{"compound": "WP₂–β-Ga₂O₃(001) interface", "method": "r2SCAN with HSE06 band edges", "remark": "this method failed its lab check", "Φ_Bn [eV]": 0.61, "Φ_Bp [eV]": 3.58}
{"compound": "single-layer ZrS₃/NbN(100) interface", "method": "r2SCAN+rVV10 with HSE06 band edges", "remark": "the sheet didn't stay whole; this method failed a lab check: a barrier's change between two contacts, against spectra", "Φ_Bn [eV]": 0.456, "Φ_Bp [eV]": 1.568}
{"compound": "Rh₂Ge–Cd₂SeTe(110) interface", "method": "r2SCAN with HSE06 band edges", "remark": "this method failed a lab check: a barrier's change between two contacts on one III–V crystal; this method failed a lab check: a barrier's change between two nitrides or other such compounds on Si or Ge", "Φ_Bn [eV]": -0.03, "Φ_Bp [eV]": 1.12}
{"compound": "PdTe₂–α-Ga₂O₃(0001) interface", "method": "r2SCAN with HSE06 band edges", "remark": "this method failed its lab check", "Φ_Bn [eV]": 2.66, "Φ_Bp [eV]": 1.97}
{"compound": "Sb(0001) in contact with Ta₂O₅(100) (B-type pentoxide structure)", "method": "r2SCAN+rVV10 with HSE06 band edges", "Φ_Bn [eV]": 0.49}
{"compound": "Dy–Ga₂AsP(110) interface", "method": "r2SCAN with HSE06 band edges", "remark": "this method failed a lab check: a barrier's change between two contacts on one III–V crystal; this method failed a lab check: a barrier's change between two nitrides or other such compounds on Si or Ge; 4f levels left out", "Φ_Bn [eV]": 0.941, "Φ_Bp [eV]": 0.866}
{"compound": "NbN–InGaP₂(001) interface", "method": "r2SCAN with HSE06 band edges", "remark": "this method failed a lab check: a barrier's change between two contacts on one III–V crystal; this method failed a lab check: a barrier's change between two nitrides or other such compounds on Si or Ge", "Φ_Bn [eV]": 1.04, "Φ_Bp [eV]": 0.69}
{"compound": "Pm-3m SrTl(110) on Cmc21 Zn2PN3(100), fit 2", "method": "r2SCAN+rVV10 with HSE06 band edges", "remark": "this method failed a lab check: a barrier's change between two metals on one substrate", "Φ_Bn [eV]": 2.23, "Φ_Bp [eV]": 1.98}
{"compound": "VH₂(110) [Fm3̄m]/Li₃Sb(111) [Fm3̄m] Schottky contact, lattice match 2", "method": "r2SCAN+rVV10 with HSE06 band edges", "remark": "this method failed a lab check: a barrier's change between two metals on one substrate", "Φ_Bn [eV]": 0.348, "Φ_Bp [eV]": 0.681}
{"compound": "ScGe₂(001) [Cmcm]/K₂PdCl₄(111) [P4/mmm] Schottky contact", "method": "r2SCAN+rVV10 with HSE06 band edges", "remark": "this method failed a lab check: a barrier's change between two metals on one substrate", "Φ_Bn [eV]": 1.60, "Φ_Bp [eV]": 1.45}
{"compound": "Nb(110) [Im3̄m]/Gd₂O₃(110) [Ia3̄] Schottky contact", "method": "r2SCAN+rVV10 with HSE06 band edges", "remark": "this method failed a lab check: a barrier's change between two metals on one substrate; 4f levels left out", "Φ_Bn [eV]": 1.14, "Φ_Bp [eV]": 4.25}
{"compound": "ScAs–InAlAs₂(001) interface", "method": "r2SCAN with HSE06 band edges", "remark": "this method failed a lab check: a barrier's change between two contacts on one III–V crystal; this method failed a lab check: a barrier's change between two nitrides or other such compounds on Si or Ge", "Φ_Bn [eV]": 0.772, "Φ_Bp [eV]": 0.588}
{"compound": "Pd₃S(001) [Cmcm]/AlN(112̄0) [P6₃mc] Schottky contact", "method": "r2SCAN+rVV10 with HSE06 band edges", "remark": "this method failed a lab check: a barrier's change between two metals on one substrate", "Φ_Bn [eV]": 3.42, "Φ_Bp [eV]": 2.23}
{"compound": "ScPt(110) [Pm3̄m]/SrZrN₂(101̄4) [R3̄m] Schottky contact", "method": "r2SCAN+rVV10 with HSE06 band edges", "remark": "this method failed a lab check: a barrier's change between two metals on one substrate", "Φ_Bn [eV]": -0.27, "Φ_Bp [eV]": 1.42}
{"compound": "Mo₃S₄–InAs(100) interface", "method": "r2SCAN with HSE06 band edges", "remark": "this method failed its lab check", "Φ_Bn [eV]": -0.54, "Φ_Bp [eV]": 0.79}
{"compound": "Pt₅Ga₃–3C-SiC(110) interface", "method": "r2SCAN with HSE06 band edges", "remark": "this method failed its lab check", "Φ_Bn [eV]": 0.60, "Φ_Bp [eV]": 1.62}
{"compound": "single-layer α-In₂Se₃ (tetrahedral In down)/As(0001) interface", "method": "r2SCAN+rVV10 with HSE06 band edges", "remark": "this method failed a lab check: a barrier's change between two contacts, against spectra", "Φ_Bn [eV]": 0.716, "Φ_Bp [eV]": 0.821}
{"compound": "Ag(001) in contact with AlN(112̄0) (wurtzite structure)", "method": "r2SCAN+rVV10 with HSE06 band edges", "Φ_Bn [eV]": 2.91}
{"compound": "I41/amd YSi2(001) on Pnma GaO2H(100)", "method": "r2SCAN+rVV10 with HSE06 band edges", "remark": "this method failed a lab check: a barrier's change between two metals on one substrate", "Φ_Bn [eV]": 0.56, "Φ_Bp [eV]": 4.96}
{"compound": "SrNbO₃(010) [Pnma]/PbTiO₃(100) [P4mm] Schottky contact", "method": "r2SCAN+rVV10 with HSE06 band edges", "remark": "this method failed a lab check: a barrier's change between two metals on one substrate", "Φ_Bn [eV]": 0.293, "Φ_Bp [eV]": 2.56}
{"compound": "a-Ta₀.₇Zr₀.₃O₂.₃₅ deposited on SiGe", "method": "r2SCAN with hybrid band edges", "remark": "a learned potential made the glass; this method failed its lab check", "CBO (insulator relative to the semiconductor) [eV]": 1.213, "VBO (barrier for holes) [eV]": 3.449}
{"compound": "BaPd(010) [Cmcm]/FeSi(100) [P2₁3] Schottky contact", "method": "r2SCAN+rVV10 with HSE06 band edges", "remark": "this method failed a lab check: a barrier's change between two metals on one substrate", "Φ_Bn [eV]": 0.79, "Φ_Bp [eV]": 0.66}
{"compound": "ZrTe₃(001) [P2₁/m]/PbZrO₃(001) [Pbam] Schottky contact", "method": "r2SCAN+rVV10 with HSE06 band edges", "remark": "this method failed a lab check: a barrier's change between two metals on one substrate", "Φ_Bn [eV]": 2.72, "Φ_Bp [eV]": 0.81}
{"compound": "TaNi₃(001) [Pmmn]/RhF₃(0001) [R3̄c] Schottky contact", "method": "r2SCAN+rVV10 with HSE06 band edges", "remark": "this method failed a lab check: a barrier's change between two metals on one substrate", "Φ_Bn [eV]": 1.24, "Φ_Bp [eV]": 1.96}